Computed values

SCAN0 run on La₃SeO₃ (space group R-3, no. 148), Laᵢ⁰, 28-atom cell finished: calculated widest gap near the Fermi level = 2.086 eV, calculated gap between filled and empty levels = 0.000 eV
HSE06 run on andalusite (Al₂SiO₅), Te_{Si}, 1 in 4 finished: calculated widest gap near the Fermi level = 4.967 eV, calculated gap between filled and empty levels = 4.967 eV [experimental value: undoped Al2SiO5 (andalusite, Pnnm): band gap = 9.2 eV (300 K, normal-incidence specular reflectance)]
rev-vdW-DF2 run on AlSc₄YN₆ (space group Pm, no. 6) finished: calculated widest gap near the Fermi level = 0.206 eV, calculated gap between filled and empty levels = 0.206 eV
B3LYP run on Al₅GaIn₂N₈ (space group Cm, no. 8) finished: calculated widest gap near the Fermi level = 3.621 eV, calculated gap between filled and empty levels = 3.621 eV